At the PET-OMAD-S (machine-learned potential) level, tetragonal SrCuO$_{2}$ shows a wavenumber of the lowest-lying optical phonon at the Brillouin zone centre (negative if imaginary) of 142.3 1/cm, a directionally averaged linear coefficient of thermal expansion (CTE) at 300 K of 11.91 10⁻⁶/K, a Grüneisen γ(300 K) of 1.451, a C$_{p}$ at 300 K of 88.52 J/(mol K) and a standard entropy at 298.15 K of 99.80 J/(mol K).

At the r2SCAN meta-GGA level, Hf$_{3}$ZrIn$_{2}$C$_{2}$ (P3m1, trigonal) shows a ΔE$_{hull}$ of 1 meV atom⁻¹, a cohesion energy of 6.42 eV/atom, a total density of states (TDOS) at E$_{F}$ of 0.24 per eV per atom, a γ$_{band}$ of 4.48 mJ/(mol K²), a volumetric mass density of 10.27 g cm⁻³ and a spin-orbit-corrected formation energy per atom of -0.825 eV/atom.

At the r2SCAN meta-GGA level, Sr$_{2}$Au$_{3}$Ga (Pmm2, orthorhombic) shows a ΔE$_{hull}$ of 5 meV atom⁻¹, a cohesion energy of 3.54 eV/atom, a total density of states (TDOS) at E$_{F}$ of 0.56 per eV per atom, a γ$_{band}$ of 7.92 mJ/(mol K²), a volumetric mass density of 9.14 g cm⁻³ and a spin-orbit-corrected formation energy per atom of -0.759 eV/atom.

According to r2SCAN meta-GGA, Mn$_{2}$Rh$_{3}$Ga (Cmmm, orthorhombic) has a ΔE$_{hull}$ of 6 meV atom⁻¹, a cohesion energy of 4.86 eV/atom, a total density of states (TDOS) at E$_{F}$ of 0.37 per eV per atom, a γ$_{band}$ of 5.22 mJ/(mol K²) and a volumetric mass density of 9.78 g cm⁻³.

According to r2SCAN meta-GGA, Ca$_{4}$BiPO (I4mm, tetragonal) has a heat capacity C$_{v}$ at 50 K of 49.0 J/(mol K), a heat capacity C$_{v}$ at 100 K of 102.2 J/(mol K), a heat capacity C$_{v}$ at 200 K of 146.3 J/(mol K), a heat capacity C$_{v}$ at 298 K of 160.3 J/(mol K), a heat capacity C$_{v}$ at 600 K of 170.8 J/(mol K) and a heat capacity C$_{v}$ at 1000 K of 172.9 J/(mol K).

According to r2SCAN meta-GGA, V$_{2}$CSe (P6$_{3}$/mmc, hexagonal) has a ΔE$_{hull}$ of 186 meV atom⁻¹, a cohesion energy of 5.52 eV/atom, a total density of states (TDOS) at E$_{F}$ of 0.65 per eV per atom, a γ$_{band}$ of 6.12 mJ/(mol K²) and a volumetric mass density of 6.52 g cm⁻³.

According to r2SCAN meta-GGA, α-ThSi2-type LaGe$_{2}$ has a ΔE$_{hull}$ of 16 meV atom⁻¹, a cohesion energy of 4.64 eV/atom, a total density of states (TDOS) at E$_{F}$ of 0.39 per eV per atom, a γ$_{band}$ of 2.76 mJ/(mol K²) and a volumetric mass density of 6.52 g cm⁻³. Measurements on it find a density of 7.059 g/cm³ (α-ThSi2 type, pycnometric). Measurements on LaGe2 (phase not stated) find a Sommerfeld coefficient of 3.9 mJ/(mol K²) (specific heat).

According to r²SCAN+DMFT at 600 K with a fixed double counting, Ti$_{2}$Nb$_{2}$C$_{3}$ (R-3m, rhombohedral) (double counting: fixed, bands: r2scan, kelvin: 600) has a share of the density of states projected onto magnetic ions at the poorer gap edge in dynamical mean-field theory (0 if there is no gap or a wide band sets it) of 0.00 % and an electronic heat capacity coefficient by DMFT of 3.71 mJ/(mol K²).

According to r2SCAN meta-GGA, Sc$_{6}$CO$_{2}$N$_{2}$ (C2/m, monoclinic) has a ΔE$_{hull}$ of 13 meV atom⁻¹, a cohesion energy of 6.47 eV/atom, a total density of states (TDOS) at E$_{F}$ of 0.28 per eV per atom, a γ$_{band}$ of 7.2 mJ/(mol K²) and a volumetric mass density of 4.08 g cm⁻³.

According to r2SCAN meta-GGA, LaYFe$_{2}$Si$_{2}$ (P4mm, tetragonal) has a ΔE$_{hull}$ of 81 meV atom⁻¹, a cohesion energy of 4.95 eV/atom, a total density of states (TDOS) at E$_{F}$ of 0.68 per eV per atom, a γ$_{band}$ of 9.66 mJ/(mol K²) and a volumetric mass density of 5.60 g cm⁻³.

At the PBEsol+DMFT level, CrPt$_{4}$Zn (P4/mmm, tetragonal) (remark: not the ground state) shows a linear specific heat coefficient γ of 22.866 mJ/(mol K²).

At the r2SCAN meta-GGA level, amorphous Fe52Co30Hf18 (remark: a learned potential made the glass) shows a vibrational entropy at 300 K of 3.88 k_B per atom and a zero-point energy of 33.5 meV atom⁻¹.

According to r2SCAN meta-GGA, Ta$_{6}$Zn$_{7}$ (R-3m, rhombohedral) has an equilibrium volume at 300 K of 15.39 Å^3/atom, a theoretical density at a temperature of 300 K of 12.81 g cm⁻³, a bulk modulus K$_{0}$ in the static approximation of 178 GPa, a bulk modulus B at 0 K of 176 GPa, a bulk modulus B at 300 K of 173 GPa and a heat capacity at constant pressure (T = 300 K) of 316 J/(mol K).

At the PET-OMAD-S (machine-learned potential) level, Cu$_{5}$PdSn$_{2}$ (I4/mmm, tetragonal) shows a directionally averaged linear coefficient of thermal expansion (CTE) at 300 K of 14.53 10⁻⁶/K, a Grüneisen γ(300 K) of 1.948, a C$_{p}$ at 300 K of 197.92 J/(mol K) and a standard entropy at 298.15 K of 321.12 J/(mol K).

At the PBEsol+DMFT level, Ni$_{3}$Ag (C2/m, monoclinic) shows a linear specific heat coefficient γ of 103.92 mJ/(mol K²).

At the r2SCAN meta-GGA level, CaLaPt (F-43m, cubic) shows a ΔE$_{hull}$ of 75 meV atom⁻¹, a cohesion energy of 4.71 eV/atom, a total density of states (TDOS) at E$_{F}$ of 1.33 per eV per atom, a γ$_{band}$ of 9.42 mJ/(mol K²), a volumetric mass density of 7.00 g cm⁻³ and a spin-orbit-corrected formation energy per atom of -0.797 eV/atom.

According to PBEsol+DMFT, Zr2Co2Ag (Immm) (-1.5% biaxial strain in the (001) plane) has a linear specific heat coefficient γ of 12.310 mJ/(mol K²).

At the PBEsol+DMFT level, NbSe (P-6m2) (on the lattice of NbS) shows a linear specific heat coefficient γ of 3.298 mJ/(mol K²).

At the PBEsol+DMFT level, CdTiGa$_{2}$ (P4/mmm, tetragonal) shows a linear specific heat coefficient γ of 3.828 mJ/(mol K²).

At the r2SCAN meta-GGA level, VRh$_{4}$Pt$_{4}$ (I4/mmm, tetragonal) shows a ΔE$_{hull}$ of 0.0 meV atom⁻¹, a cohesion energy of 5.77 eV/atom, a total density of states (TDOS) at E$_{F}$ of 0.76 per eV per atom, a γ$_{band}$ of 16.11 mJ/(mol K²), a volumetric mass density of 16.08 g cm⁻³ and a spin-orbit-corrected formation energy per atom of -0.303 eV/atom.

At the PBEsol+DMFT level, corundum-type V$_{2}$O$_{3}$ (at 3 GPa) shows a linear specific heat coefficient γ of 73.00 mJ/(mol K²).

According to a learned potential, harmonic, at constant volume, without any electrons' part, on a structure that the potential relaxed and DFT didn't, Hf2CoAs (P21/m) has a MLIP harmonic C$_{V}$(298 K) of 94.8 J/(mol K).

According to PBEsol+DMFT, Cr3Si-type Nb$_{3}$Pt has a linear specific heat coefficient γ of 15.664 mJ/(mol K²).

According to r2SCAN meta-GGA, Ti$_{5}$InGa$_{4}$ (P4/mmm, tetragonal) has a ΔE$_{hull}$ of 18 meV atom⁻¹, a cohesion energy of 4.18 eV/atom, a total density of states (TDOS) at E$_{F}$ of 0.64 per eV per atom, a γ$_{band}$ of 15.1 mJ/(mol K²) and a volumetric mass density of 6.51 g cm⁻³.